According to r2SCAN+rVV10, BeMnGeTe4 (space group No. 82) has a B0 of 34 GPa. At the PBE level, HfWO4 (space group No. 65) (remark: without LO-TO splitting) shows a top zone-centre optical mode of 743 1/cm. According to PBEsol, sudburyite (PdSb) (space group P63/mmc) has an elastic constant C13 of 90.97 GPa, an elastic constant C33 of 187.8 GPa, an elastic constant C44 of 45.01 GPa, a Poisson's ratio (Voigt–Reuss–Hill average) of 0.371, a speed of sound (longitudinal, polycrystalline) of 4.230 km/s and a S-wave velocity of the polycrystalline material of 1.916 km/s. According to optB86b-vdW, CsAc5Bi4S2 (space group No. 164) has a net spin moment of 0.00 μB per atom.